HSE06 predicts that HfPdNiAl (P-6m2) has an electronic density of states near the Fermi level (within about 0.2 eV) of 0.452 states/eV per atom.
LDA predicts that monoclinic Pd₇Ti₂ (No. 12) has an electronic density of states near the Fermi level (within about 0.2 eV) of 0.710 states/eV per atom.
rev-vdW-DF2 gives rhombohedral Sb₄Te₃ (No. 166) an electronic density of states near the Fermi level (within about 0.2 eV) of 0.084 states/eV per atom.
PBEsol gives monoclinic Hg₅Se₃Te₂ (No. 12) an electronic density of states near the Fermi level (within about 0.2 eV) of 0.442 states/eV per atom.
PBEsol gives orthorhombic HfNiSi₃Zr (No. 38) an electronic density of states near the Fermi level (within about 0.2 eV) of 0.576 states/eV per atom.
r2SCAN+D3(BJ) gives monoclinic S₂Se₄V₂W (No. 8) (in the WMo₂S₂Se₄ lattice) an electronic density of states near the Fermi level (within about 0.2 eV) of 0.185 states/eV per atom, a spin polarization near the Fermi level of -14.69 % and a largest local magnetic moment (spin contribution) of 1.148 Bohr magnetons.
LDA predicts that monoclinic HfSeTe (No. 12) (at p = 4 GPa) has an electronic density of states near the Fermi level (within about 0.2 eV) of 0.207 states/eV per atom.
LDA predicts that cubic AlAu₄Sc (No. 216) has an electronic density of states near the Fermi level (within about 0.2 eV) of 0.326 states/eV per atom.
HSE06 predicts that a (10-10) film of PtAg5 (about 13 Å thick ({11-20} on the underlying hexagonal axes), with Hg for the outermost Ag) has an electronic density of states near the Fermi level (within about 0.2 eV) of 0.243 states/eV per atom.
LDA predicts that orthorhombic Cu₂Ir (No. 71) has an electronic density of states near the Fermi level (within about 0.2 eV) of 0.670 states/eV per atom and a mean Fermi velocity ⟨v_F⟩ of 4.748 10⁵ m/s.
HSE06 gives tetragonal Al₄AuCu (No. 97) (in the Mg₄AuCu lattice) (remark: doubtful) an electronic density of states near the Fermi level (within about 0.2 eV) of 0.281 states/eV per atom.
r2SCAN-L predicts that tetragonal LiRu₃Si₂ (No. 123) has an electronic density of states near the Fermi level (within about 0.2 eV) of 0.714 states/eV per atom.
PBEsol gives tetragonal CaCuRuSi₂ (No. 119) (-1% (001) biaxial strain) an electronic density of states near the Fermi level (within about 0.2 eV) of 0.546 states/eV per atom and a mean in-plane normal stress in the tension-positive convention of -1.526 GPa.
HSE06+D3(BJ) gives monoclinic Hf₂NbS₅Te (No. 8) an electronic density of states near the Fermi level (within about 0.2 eV) of 0.277 states/eV per atom.
AM05 gives cubic Mg₂OSc₆ (No. 225) (-3.6% biaxial strain parallel to (001), zero out-of-plane strain) an electronic density of states near the Fermi level (within about 0.2 eV) of 1.071 states/eV per atom.
MS-PBEl gives tetragonal AlGa₂Hf (No. 123) an electronic density of states near the Fermi level (within about 0.2 eV) of 0.413 states/eV per atom and a mean Fermi velocity ⟨v_F⟩ of 7.852 10⁵ m/s.
r2SCAN predicts that monoclinic GeSi₅Y₄ (No. 12) (+0.5% axial strain in the [001] direction) has an electronic density of states near the Fermi level (within about 0.2 eV) of 0.256 states/eV per atom, a ΔE vs. the undeformed cell of 0.238 meV/atom and a uniaxial stress σ (positive in tension) of 0.554 GPa.
TM gives cubic GaMnNbRu (No. 216) an electronic density of states near the Fermi level (within about 0.2 eV) of 0.832 states/eV per atom, a mean Fermi velocity ⟨v_F⟩ of 2.063 10⁵ m/s, a spin polarization near the Fermi level of -89.95 % and a largest local magnetic moment (spin contribution) of 1.015 Bohr magnetons.
BEEF-vdW gives CaHgAl4Ge2 (R-3m) an electronic density of states near the Fermi level (within about 0.2 eV) of 0.211 states/eV per atom.
LDA gives monoclinic Se₂SnTe₂Zr (No. 12) an electronic density of states near the Fermi level (within about 0.2 eV) of 0.476 states/eV per atom.
r2SCAN gives tetragonal AgGdO (No. 129) an electronic density of states near the Fermi level (within about 0.2 eV) of 0.102 states/eV per atom, a spin polarization near the Fermi level of -0.80 %, a G_Hill of 29.35 GPa, an isotropic Young's modulus in the Voigt–Reuss–Hill (VRH) scheme of 77.67 GPa, an elastic modulus C11 of 131.4 GPa and an elastic modulus C12 of 61.66 GPa.
r2SCAN gives the (100) surface of tetragonal CuGa₂Hf₂ (No. 127) (6.3 Å slab) (remark: doubtful) an electronic density of states near the Fermi level (within about 0.2 eV) of 0.801 states/eV per atom.
vdW-DF3-opt2 gives monoclinic Ag₃Bi₂ (No. 12) an electronic density of states near the Fermi level (within about 0.2 eV) of 0.382 states/eV per atom.
LDA predicts that rhombohedral InMg₃Pd₃ (No. 166) has an electronic density of states near the Fermi level (within about 0.2 eV) of 0.359 states/eV per atom.
HSE06 predicts that La2CuAgGe2 (P-6m2) has an electronic density of states near the Fermi level (within about 0.2 eV) of 0.176 states/eV per atom.
HSE06 gives trigonal Au₆La₂Zn (No. 164) an electronic density of states near the Fermi level (within about 0.2 eV) of 0.361 states/eV per atom.
HSE06 predicts that a (001) film of Fe4Al3 (about 10 Å thick ({100} on the underlying cubic axes), with Si for the outermost Al) has an electronic density of states near the Fermi level (within about 0.2 eV) of 0.233 states/eV per atom, a spin polarization near the Fermi level of 34.76 % and a largest local magnetic moment (spin contribution) of 2.877 Bohr magnetons.
mBEEF gives Mg2LaPtGa (I4mm) an electronic density of states near the Fermi level (within about 0.2 eV) of 0.588 states/eV per atom.
WC predicts that hexagonal close-packed Al (under +3.6% shear between [0001] and [11-20]) has an electronic density of states near the Fermi level (within about 0.2 eV) of 0.414 states/eV per atom and a mean Fermi velocity ⟨v_F⟩ of 14.46 10⁵ m/s.
WC gives TaNi5 (F-43m) (+2.4% uniaxial strain along [111]) an electronic density of states near the Fermi level (within about 0.2 eV) of 0.752 states/eV per atom.
TASK gives rhombohedral Bi (-1% (10-10) biaxial strain) an electronic density of states near the Fermi level (within about 0.2 eV) of 0.036 states/eV per atom.
LDA gives orthorhombic C₄MoTi₂Zr (No. 47) an electronic density of states near the Fermi level (within about 0.2 eV) of 0.393 states/eV per atom.